Calculated properties

- Mn2 Si1 (#139): DFT (r2SCAN) magnetic moment 0.00 μB/formula unit
- copper barium tin selenide (BaCu2SnSe4) (#40): DFT (r2SCAN) magnetic moment 0.00 μB/formula unit